First-principles data

## As$_{3}$SSc$_{2}$Y$_{2}$ (Cmmm)
LDA results
remark: doubtful: it includes the strain energy of another functional's geometry
energy of mixing from Sc4As3S and Y4As3S in the Cmmm structure: 55.47 meV/atom